Simulation summary

At the PET-OMat-S (machine-learned potential) level, Hf2NbMo3N6 (No. 189) shows a unit-cell volume of 130.0 Å³ and a number of atoms in the cell of 12.

According to DFT (LDA), Zr2AgGa (No. 123) has a unit-cell volume (4 atoms) of 72.12 Å³ and a volume per atom of 18.03 Å³.

At the DFT (LDA) level, SnI2 (R-3m) shows a unit cell volume (hexagonal axes, 9 atoms) of 347.6 Å³.

At the AM05 level, Au6AsPS6 (No. 146) shows a unit cell volume (hexagonal axes, Z = 3) of 887.1 Å³.

At the DFT-PBE level, ZnBi (Pbca) shows a unit cell volume of 449.0 Å³ and a number of formula units Z of 8.

According to PBE+D3(BJ), NbMo2WS8 (P-6m2) has a unit cell volume (Z = 1) of 211.4 Å³ and a volume per atom of 17.61 Å³.

At the DFT-PBEsol level, Fe2AlB2 (Cmmm) shows a cell volume V of 89.81 Å³ and a number of atoms in the cell of 10.

At the PET-OMat-S (machine-learned potential) level, Sr3CaHf4Sb8 (R-3m) shows a conventional cell volume (hexagonal axes, 48 atoms) of 1427 Å³.

According to DFT-PBEsol, Na2ScSbS4 (No. 10) has a unit cell volume (8 atoms) of 168.4 Å³ and a volume per atom of 21.05 Å³.

At the HISS level, Ta4Nb2C5N (No. 8) shows a unit cell volume of 268.7 Å³ and a number of formula units Z of 2.

At the r2SCAN+rVV10 level, CsKAgTeBr (No. 36) shows a cell volume V of 741.8 Å³ and a number of atoms in the cell of 20.

According to PET-OMat-S (machine-learned potential), Hf2ScRu4In (No. 10) has a unit cell volume (16 atoms) of 268.6 Å³ and a volume per atom of 16.79 Å³.

According to optPBE-vdW, BaLaS2F (No. 129) has a unit cell volume of 264.2 Å³, a number of formula units Z of 2 and a volume per atom of 26.42 Å³.

At the DFT (LDA) level, Mg4TlAg3 (No. 229) shows a unit-cell volume of 289.7 Å³ and a number of atoms in the cell of 16.

According to DFT-r2SCAN, LuPt2Ge2 (No. 129) has a conventional cell volume (10 atoms) of 178.6 Å³.

According to DFT-PBEsol, Zr6C5N (No. 164) has a volume of the conventional unit cell (Z = 1) of 151.3 Å³.